Calculated properties

Crystal  Symmetry  Case  Functional  Result
Ti2SiC  P63/mmc  (10-12) surface  DFT-r2SCAN  work function 3.3 eV
Fe2P2O7·2H2O  P21/c  -  r²SCAN+U  distance to the convex hull 0.0 meV per atom; ρ_calc 3.17 g/cm3
Sr4O3F2  C2/m  -  DFT-r2SCAN  electric field gradient Vzz at F 0.41 ×10²¹ V/m²; asymmetry parameter η of the F EFG tensor 0.67
LaZn3As3  P6_3/m  -  r²SCAN+SOC  VB spin splitting 0.00 meV; linear-in-k valence-band spin-splitting parameter 0.00 eV Å; conduction-band spin splitting 0.00 meV; conduction band spin splitting parameter αc 0.00 eV Å
Al3Si5N9O  Pbcm  -  DFT-r2SCAN  reciprocal of the direction-averaged inverse hole effective mass 1.308 m₀
CrFe5Rh6  Immm  -  DFT-r2SCAN  enthalpy of formation -0.2 eV/atom
CoPtV2Si4  Pm  -  WC  electronic DOS in a window of about ±0.2 eV centered on the Fermi energy 0.497 states/eV per atom; DOS spin polarization near EF 5.48 %; largest single-site spin moment (m_max) 0.220 μB
KCuTe  P6_3/mmc  -  r²SCAN+rVV10  root-mean-square displacement of K along one axis at 0 K 0.063 Å; root-mean-square displacement of Cu along one axis at 0 K 0.051 Å; root-mean-square displacement of Te along one axis at 0 K 0.041 Å
CaMo6Se8  R-3  -  DFT-r2SCAN  average Bader volume of Ca 14.6 Å³; average Bader volume of Mo 14.2 Å³; average Bader volume of Se 27.2 Å³
Zr2Mo3Ge4(010)  P2_1/c  10.2 Å film  HSEsol  theoretical bandgap 0.0 eV
GdFe(CN)6·4H2O  Cmcm  -  r²SCAN+rVV10  net magnetization 0.2 μB/atom
ZnAs2Te  R3m  -  rev-vdW-DF2  theoretical bandgap 0.4 eV